Computed values

* Ba0.5Pb0.5HfO3/LaSc0.5In0.5O3 on Ca0.5Pb0.5ZrO3(001): a dielectric-dependent hybrid + SOC (remark: this method failed a lab check: barrier for electrons) conduction band offset E_c(LaSc0.5In0.5O3) − E_c(Ba0.5Pb0.5HfO3) 2.047 eV
* URhSn [P-62m, hexagonal], Sn-119 Moessbauer spectrometry: DFT (r2SCAN) isomeric shift of Sn referred to CaSnO3 or SnO2 1.71 mm/s, quadrupole splitting (QS) at the Sn site -0.77 mm/s